Calculations on substitutional Mg on the Cu site (Mg<sub>Cu</sub>) in Cu<sub>6</sub>Zn<sub>3</sub>As<sub>4</sub>S<sub>12</sub> (No. 146) (site 9b at 0.04 0.59 0) with r²SCAN with HSE06 band edges (remark: further charges may be stable) yield a (+1/-1) defect level above the top of the valence band of 1.01 eV and a (+1/-1) defect level below the bottom of the conduction band of 0.63 eV.
Calculations on substitutional Sn on the As site (Sn<sub>As</sub>) in As<sub>2</sub>SeS<sub>2</sub> (No. 14) (site 4e at 0.29 0.67 0.98) with r²SCAN+rVV10 with HSE06 band edges yield a (+1/0) defect level above the top of the valence band of 0.31 eV, a (+1/0) defect level below the bottom of the conduction band of 1.49 eV, a (0/-1) defect level above the top of the valence band of 0.75 eV and a (0/-1) defect level below the bottom of the conduction band of 1.04 eV.
With HSE06, we obtain for substitutional Li on the Mg site (Li<sub>Mg</sub>) in MgCoBO<sub>4</sub> (No. 62) a (0/-1) defect level above the top of the valence band of 1.30 eV and a (0/-1) defect level below the bottom of the conduction band of 3.10 eV.
With r²SCAN with HSE06 band edges, we obtain for Mo on V's site in brannerite-type CdV2O6 (C2/m) (remark: further charges may be stable) a (+1/0) defect level above the top of the valence band of 2.91 eV.
Calculations on substitutional Li on the Zn site (Li<sub>Zn</sub>) in zinc aluminum selenide (No. 82) with r²SCAN with HSE06 band edges (remark: further charges may be stable) yield a (0/-1) defect level above the top of the valence band of 0.76 eV and a (0/-1) defect level below the bottom of the conduction band of 2.54 eV.
Calculations on Cl on O's site in Ba5SrO6 (C2/m) (site 8j at 0.24 0.34 0.74) with HSE06 yield a (+1/0) defect level above the top of the valence band of 3.48 eV and a (+1/0) defect level below the bottom of the conduction band of 0.00 eV.
Calculations on Li on Be's site in wurtzite BeSe (P63mc) with r²SCAN with HSE06 band edges (remark: further charges may be stable) yield a (0/-1) defect level above the top of the valence band of 0.22 eV and a (0/-1) defect level below the bottom of the conduction band of 3.90 eV.
Calculations on O vacancy in Na3AgO2 (Ibam) with r²SCAN with HSE06 band edges (remark: further charges may be stable) yield a (+1/0) defect level above the top of the valence band of 0.84 eV and a (+1/0) defect level below the bottom of the conduction band of 1.43 eV.
Calculations on interstitial H (H<sub>i</sub>) in burnt lime with HSE06 yield a (+1/-1) defect level above the top of the valence band of 3.76 eV and a (+1/-1) defect level below the bottom of the conduction band of 1.55 eV.
With r²SCAN with HSE06 band edges, we obtain for substitutional Nb on the Mo site (Nb<sub>Mo</sub>) in beta-RbSmMo<sub>2</sub>O<sub>8</sub> (remark: further charges may be stable; 4f levels left out) a (+1/-1) defect level above the top of the valence band of 1.47 eV and a (+1/-1) defect level below the bottom of the conduction band of 3.64 eV.
Calculations on a Cu monovacancy (V<sub>Cu</sub>) in AgCuAl<sub>2</sub>Te<sub>4</sub> (No. 121) with HSE06 yield a (0/-1) defect level above the top of the valence band of 0.07 eV and a (0/-1) defect level below the bottom of the conduction band of 1.42 eV.
Calculations on a Mg monovacancy (V<sub>Mg</sub>) in olivine-type Mg<sub>2</sub>SnS<sub>4</sub> (site 4c at 0.23 0.25 0.5) with HSE06 (remark: further charges may be stable) yield a (+4/+2) defect level above the top of the valence band of 0.23 eV, a (+4/+2) defect level below the bottom of the conduction band of 3.01 eV, a (+2/0) defect level above the top of the valence band of 0.89 eV, a (+2/0) defect level below the bottom of the conduction band of 2.35 eV, a (0/-2) defect level above the top of the valence band of 1.39 eV and a (0/-2) defect level below the bottom of the conduction band of 1.85 eV.
Calculations on a N monovacancy (V<sub>N</sub>) in ordered In<sub>0.25</sub>Ga<sub>0.75</sub>N (No. 156) (site 1b at 1/3 2/3 0.92) with HSE06 (remark: further charges may be stable) yield a (+1/0) defect level above the top of the valence band of 1.84 eV and a (+1/0) defect level below the bottom of the conduction band of 0.02 eV.
With r²SCAN+rVV10 with HSE06 band edges, we obtain for substitutional Zr on the In site (Zr<sub>In</sub>) in 2H-indium monoarsenide a (+1/0) defect level above the top of the valence band of 0.46 eV and a (+1/0) defect level below the bottom of the conduction band of 0.00 eV.
With r2SCAN, we obtain for substitutional I on the O site (I<sub>O</sub>) in aluminum-oxygen glass (40 at.% Al and 60 at.% O) (mean over sites) (remark: the same calculation in HSE06 failed its lab check; a learned potential made the glass) a (+1/0) defect level above the top of the valence band of 4.20 eV, a (0/-1) defect level above the top of the valence band of 3.56 eV and a (+1/-1) defect level above the top of the valence band of 3.88 eV.
With HSE06, we obtain for N on Se's site in InSbSe (Pm) (site 1a at 0.6 0 0.86) a (0/-1) defect level above the top of the valence band of 0.27 eV and a (0/-1) defect level below the bottom of the conduction band of 1.09 eV.
Calculations on a vacancy of In next to interstitial H in bixbyite In2O3 (Ia-3) with PBE0 (remark: the host may rearrange around v_In–H_i(+1)) yield a (+1/-2) defect level above the top of the valence band of 2.05 eV.
With HSE06, we obtain for an Al monovacancy (V<sub>Al</sub>) in Sr<sub>3</sub>AlAs<sub>3</sub> (No. 64) (remark: further charges may be stable) a (+3/+1) defect level above the top of the valence band of 0.29 eV, a (+3/+1) defect level below the bottom of the conduction band of 1.30 eV, a (+1/-2) defect level above the top of the valence band of 0.58 eV, a (+1/-2) defect level below the bottom of the conduction band of 1.00 eV, a (-2/-3) defect level above the top of the valence band of 0.69 eV and a (-2/-3) defect level below the bottom of the conduction band of 0.90 eV.
Calculations on a C monovacancy (V<sub>C</sub>) in dicesium oxalate (No. 14) (site 4e at 0.33 0.61 0.67) with HSE06 (remark: further charges may be stable) yield a (+1/0) defect level above the top of the valence band of 1.04 eV, a (+1/0) defect level below the bottom of the conduction band of 4.87 eV, a (0/-1) defect level above the top of the valence band of 2.80 eV, a (0/-1) defect level below the bottom of the conduction band of 3.11 eV, a (-1/-2) defect level above the top of the valence band of 4.53 eV and a (-1/-2) defect level below the bottom of the conduction band of 1.38 eV.
Calculations on interstitial Mo (Mo<sub>i</sub>) in zinc-blende cadmium monosulfide with HSE06 (remark: further charges may be stable) yield a (+2/+1) defect level above the top of the valence band of 1.42 eV and a (+2/+1) defect level below the bottom of the conduction band of 0.69 eV.
Calculations on substitutional S on the O site (S<sub>O</sub>) in HfAs<sub>8</sub>O<sub>18</sub> (No. 15) (site 8f at 0.2 0.44 0.56) with r²SCAN with HSE06 band edges (remark: further charges may be stable) yield a (+1/0) defect level above the top of the valence band of 1.10 eV and a (+1/0) defect level below the bottom of the conduction band of 4.04 eV.